Calculated properties

non-crystalline Ti23.5Ta6.8Lu2.3O67.4
functional: r²SCAN+rVV10
remark: a learned potential made the glass
harmonic heat capacity at 500 K: 0.571 J/(g K)
harmonic heat capacity at 600 K: 0.592 J/(g K)

Mn2Co3Pt4Ni3 (P2/m)
functional: MACE-MPA-0 (machine-learned potential)
E_f: -0.09 eV per atom

BiRhS (P213), electrons
functional: HSE06 + spin-orbit coupling
Seebeck coefficient α for a doping density of 1e+18/cm³ at 900 K: 139 μV K⁻¹
Seebeck coefficient α for a doping density of 1e+19/cm³ at 900 K: -335 μV K⁻¹
Seebeck coefficient α for a doping density of 1e+20/cm³ at 900 K: -382 μV K⁻¹
Seebeck coefficient α for a doping density of 1e+21/cm³ at 900 K: -192 μV K⁻¹

strontium zinc platinum oxide (Sr3ZnPtO6) (R-3c, No. 167), V_{O} defect, under the most favorable growth conditions for the defect
functional: r²SCAN with HSE06 band edges
remark: further charges may be stable
formation energy with the Fermi level at midgap: 1.54 eV

beta1-Cu3Al (Fm-3m), Ru substituting for Al, 1 in 8
functional: PET-MAD-S 1.6 (machine-learned potential)
energy of substitution: 2.18 eV

Ni2O6SbY (R3, No. 146)
functional: r²SCAN+U
upper limit of the phonon spectrum: 691 1/cm
maximum longitudinal phonon frequency at the Gamma point: 689 1/cm
first moment of the normalized phonon density of states: 356 1/cm
ΘD from the first moment of the phonon DOS: 683 K
width of the largest phonon bandgap: 23 1/cm
zero-point vibrational energy (ZPVE): 66.2 meV atom⁻¹

intermetallic AgGaAl5 (P4/mmm, No. 123), V_{Ga}^× defect, 28-atom simulation cell, with respect to the elemental phases
functional: HSE
remark: doubtful: it includes the strain energy of another functional's geometry
E_f: 0.58 eV

Se3SiSn (P-31m, No. 162)
functional: r²SCAN+rVV10
optical absorption per unit volume of a small spherical particle in water between 400 and 700 nm: 8.0 μm²/μm³
optical absorption per unit volume of a small spherical particle in water between 700 and 1350 nm: 2.9 μm²/μm³

lanthanum platinum boride (LaPt12B6) (R-3m, No. 166)
functional: SCAN+rVV10
remark: doubtful: it includes the strain energy of another functional's geometry
E_f: -0.42 eV per atom

X1-lanthanum oxyorthosilicate
functional: r²SCAN
theoretical minimum direct band gap: 5.15 eV

chalcopyrite BeP2Sn
functional: r²SCAN+rVV10
V/N: 19.7 A^3/atom

calcium rhodium gallium phosphide (CaRh2GaP) (I4mm, No. 107)
functional: HSE
theoretical VBM–CBM gap: 0.00 eV